FeCo2Ga in No. 225, under an applied pressure of 3 GPa by PBEsol+DMFT → largest lasting moment of a d shell in the paramagnet 2.579 μB, largest instantaneous moment of a d shell 2.785 μB